Computed values

formula  symmetry  theory  remark  result
trigonal Bi1 Li1 Te2  No. 164  rev-vdW-DF2  -  volume of the conventional unit cell 117.2 Å³; number of formula units Z 1
trigonal Ni3 S6 Sc2  No. 162  r²SCAN  -  volume of the conventional unit cell 188.3 Å³; number of formula units Z 1; volume per atom 17.12 Å³
orthorhombic Hg1 Mg1 Te3 Zn1  No. 44  PET-OMAD-S (machine-learned potential)  -  cell volume (Z = 2) 382.8 Å³
tetragonal Mg1 Pb1  No. 123  SevenNet-0 (machine-learned potential)  doubtful: it relaxed to a cell whose proportions differ from the given one's by over 8%  cell volume V 53.17 Å³; number of atoms in the cell 2; volume per atom 26.59 Å³
Th2Al  I4/mcm  SevenNet-0 (machine-learned potential)  -  conventional cell volume 338.5 Å³; number of atoms in the cell 12
Ta2VC2  R-3m  r²SCAN  -  cell volume V (hexagonal axes, 15 atoms) 178.2 Å³
rhombohedral As1 F6 Tl1  No. 148  r²SCAN  -  volume of the unit cell (hexagonal axes) 363.6 Å³; number of formula units Z 3; volume per atom 15.15 Å³
CuPt-ordered InGaP₂  -  MACE-MPA-0 (machine-learned potential)  -  cell volume (hexagonal axes) 286.6 Å³; number of formula units Z 3
Ba3Mg3Au6Zn2Cd  C2  PBEsol  -  cell volume V 714.1 Å³; number of formula units Z 2
monoclinic Ge1 Pb1 Si8  No. 8  MACE-MPA-0 (machine-learned potential)  -  unit cell volume (20 atoms) 449.7 Å³
FeCoPd2P2  P-4m2  PBEsol  -  unit cell volume 73.47 Å³; number of formula units Z 1
Cd3SSe2  C2/m  PBEsol  -  unit cell volume 515.7 Å³; number of atoms in the cell 24; volume per atom 21.49 Å³
TaAgGa2  P4/mmm  OFR2  -  cell volume 63.10 Å³; number of formula units Z 1
Cs₂AgBiCl₆ double perovskite  No. 225  LDA  -  conventional cell volume (40 atoms) 1167 Å³
orthorhombic Nb1 O2  No. 71  r²SCANh  -  volume of the unit cell 474.5 Å³; number of formula units Z 12
monoclinic O5 Sr1 Y2 Zn1  No. 14  r²SCAN  -  unit-cell volume 482.8 Å³; number of formula units Z 4